Simulation summary

DFT-r2SCAN gives Cu5Ga (Pmmn) a unit-cell volume of 142.3 Å³ and a number of formula units Z of 2. PET-OMAD-S (machine-learned potential) gives TaGaCGe (R3m) a volume of the conventional unit cell (hexagonal axes) of 201.6 Å³ and a number of atoms in the cell of 12. DFT-r2SCAN gives SnAu3 (Pmmn) a unit cell volume of 153.2 Å³ and a number of atoms in the cell of 8. DFT-r2SCAN gives Y2AuO2 (I4/mmm) a unit-cell volume of 177.8 Å³, a number of formula units Z of 2 and a volume per atom of 17.78 Å³. HSE06+D3 gives type-a CuKF3 a unit cell volume (Z = 4) of 265.6 Å³. DFT-HSE06 gives Rb2MoOCl5 (I4mm) a volume of the conventional unit cell of 517.5 Å³ and a number of formula units Z of 2. r2SCAN+rVV10 gives Zn2Ca2KC6Cl (P3m1) a volume of the conventional unit cell (12 atoms) of 200.6 Å³. PBE+D3 predicts that LaVO4 (P21/c) has a conventional cell volume of 333.4 Å³, a number of atoms in the cell of 24 and a volume per atom of 13.89 Å³. WC gives Zn2MgSe2Te (Cm) a volume of the conventional unit cell (Z = 2) of 305.6 Å³ and a volume per atom of 25.47 Å³. DFT-r2SCAN predicts that MgZr2O5 (Cmcm) has a conventional cell volume (32 atoms) of 431.1 Å³. DFT-r2SCAN gives IrInSrO6 (P-31c) a cell volume of 264.2 Å³, a number of formula units Z of 2 and a volume per atom of 14.68 Å³. DFT-PBEsol predicts that HfSiO4 (P321) has a conventional cell volume (Z = 2) of 245.4 Å³. OFR2 predicts that Ga5Mo2NbTi3Ge7 (C2) has a conventional cell volume (36 atoms) of 555.5 Å³ and a volume per atom of 15.43 Å³. DFT-PBEsol predicts that In4Mo (Im-3m) has a volume of the conventional unit cell (Z = 2) of 251.5 Å³. DFT-r2SCAN gives CoV3Hf2 (R-3m) a conventional cell volume (hexagonal axes, 18 atoms) of 277.7 Å³. r2SCAN+SOC predicts that Ag2Rh3IrCa4 (Cm) has a cell volume V of 423.0 Å³, a number of formula units Z of 2 and a volume per atom of 21.15 Å³. DFT-r2SCAN gives cristobalite SiO2 (P41212) a unit cell volume of 171.8 Å³ and a number of formula units Z of 4. DFT-r2SCAN gives PtCo2Mn5As2 (P42/mmc) a volume of the conventional unit cell (Z = 2) of 284.6 Å³. DFT (LDA) predicts that AlGaP2 (Pmn21) has a conventional cell volume of 160.6 Å³ and a number of formula units Z of 2. DFT-r2SCAN predicts that InTe3 (P21/m) has a volume of the conventional unit cell (8 atoms) of 253.8 Å³. DFT-r2SCAN gives Fe4TaSi (P63mc) a conventional cell volume of 150.0 Å³, a number of formula units Z of 2 and a volume per atom of 12.50 Å³. r2SCAN+rVV10 predicts that NaVTeO6 (P3) has a conventional cell volume of 111.0 Å³ and a number of atoms in the cell of 9. r2SCAN+rVV10 predicts that Lu4GeSe3 (I4/mmm) has a unit-cell volume (Z = 2) of 356.0 Å³. DFT-PBEsol predicts that AgInOS (P3m1) has a unit cell volume (Z = 1) of 76.62 Å³ and a volume per atom of 19.16 Å³. vdW-DF3-opt1 gives TiAg2MgS4 (I-42m) a unit cell volume (16 atoms) of 355.3 Å³. PET-OMat-S (machine-learned potential) gives ordered Sn0.375Si0.125Ge0.5 (P-43m) a cell volume V (8 atoms) of 222.5 Å³. DFT-PBEsol predicts that Pb2Ru (P42/mnm) has a cell volume of 153.3 Å³, a number of formula units Z of 2 and a volume per atom of 25.54 Å³. DFT-HSE06 gives monoclinic WO3 (P21/c) (remark: doubtful) a cell volume V (32 atoms) of 440.9 Å³. DFT-PBE gives CuLiGe2Te3 (R3m) a volume of the conventional unit cell (hexagonal axes, 21 atoms) of 514.1 Å³ and a volume per atom of 24.48 Å³. SevenNet-l3i5 (machine-learned potential) predicts that K2Na2ThS4 (C2/m) has a unit cell volume (18 atoms) of 549.6 Å³. DFT-PBEsol predicts that Hf2ZrN (Pnna) has a unit cell volume (Z = 4) of 276.1 Å³. DFT-PBE predicts that CrLiSSe (R3m) has a unit cell volume (hexagonal axes, Z = 3) of 207.2 Å³ and a volume per atom of 17.27 Å³.